Task: estimate the DFT-r2SCAN result for KBeVSe3 (Cmcm, orthorhombic).
Answer: nearest neighbours (Be–Se) 2.23 Å, nearest neighbours (V–Se) 2.58 Å and nearest neighbours (K–Se) 3.29 Å

Task: estimate the DFT-r2SCAN result for Y4Zn3Al (Pmmm, orthorhombic).
Answer: formation energy -0.40 eV/atom

Task: estimate the r2SCAN+rVV10 result for Ba3Pt2As4 (C2/m, monoclinic).
Answer: states at the Fermi level 0.37 per eV per atom

Task: estimate the HSE06 + SOC result for In0.625Ga0.375As/In0.4375Al0.5Ga0.0625As0.75Sb0.25 on a (001) InP substrate.
Answer: electron barrier from the first layer into the second 0.694 eV, hole barrier from the first layer into the second -0.0580 eV, theoretical first layer's gap 0.536 eV and theoretical second layer's gap 1.17 eV

Task: estimate the DFT-r2SCAN result for YTaRu2 (Fm-3m).
Answer: states at Fermi level with spin-orbit coupling 0.14 per eV per atom and cohesive energy with spin-orbit coupling 6.32 eV/atom

Q: What does r2SCAN+rVV10 give for Ba6SbP3 (P21/m)?
A: The highest phonon frequency is 250 cm-1, the highest longitudinal phonon frequency at gamma is 247 cm-1, the mean phonon frequency is 109 cm-1, the Debye temperature of the mean phonon frequency is 209 K, the widest phonon gap is 26 cm-1 and the zero point energy is 20.3 meV/atom.

Task: estimate the DFT-r2SCAN result for Sr2GeAsN (P21/m, monoclinic) (absolute temperature 300 K).
Answer: lattice thermal conductivity 2.6 W/(m K), isotopically pure lattice thermal conductivity 2.6 W/(m K), lattice thermal conductivity in 100 nm grains 2.0 W/(m K), lattice thermal diffusivity 1.6 mm²/s, isochoric heat capacity 1.60 MJ/(m³ K) and heat capacity weighted anharmonic linewidth percent of frequency 2.0

Q: What does r2SCAN+rVV10 shifted to the HSE06 gap give for NaLaCdCl6 (P-31c, trigonal)?
A: The refractive index at long wavelengths is 1.75, the electronic permittivity is 3.06, the refractive index at 589 nm is 1.78, the birefringence at long wavelengths is 0.031, the birefringence at 589 nm is 0.034 and the Abbe number is 38.